Simulation summary

Calculations on Mg6RhAu5 (space group Cmmm, No. 65) with r²SCAN yield a ρλ figure of merit along the worst transport axis of 11.0 ×10⁻¹⁶ Ω m².
With r²SCAN, we obtain for SrMg5In6 (space group Cmmm) a ρλ figure of merit along the worst transport axis of 13.6 ×10⁻¹⁶ Ω m².
Calculations on Ba5Zn2Sn (space group I4/mcm, No. 140) with r²SCAN yield a ρλ figure of merit along the worst transport axis of 114 ×10⁻¹⁶ Ω m² and a transport spin polarization of 14 %.
With r²SCAN, we obtain for Y2Ag2In3 (space group C2/m, No. 12) a ρλ figure of merit along the worst transport axis of 27.3 ×10⁻¹⁶ Ω m².
Calculations on LiHf2Al9 (space group P4/mmm) with r²SCAN yield a ρλ figure of merit along the worst transport axis of 14.8 ×10⁻¹⁶ Ω m².
With r²SCAN, we obtain for 4H-Ag (space group P6_3/mmc, No. 194) a ρλ figure of merit along the worst transport axis of 10.1 ×10⁻¹⁶ Ω m².
With r²SCAN, we obtain for Mg4FeRh5 (space group P4/mmm, No. 123) a ρλ figure of merit along the worst transport axis of 23.2 ×10⁻¹⁶ Ω m² and a transport spin polarization of 12 %.
Calculations on BaNiAl9 (space group P6_3/mmc, No. 194) with r²SCAN yield a ρλ figure of merit along the worst transport axis of 18.4 ×10⁻¹⁶ Ω m².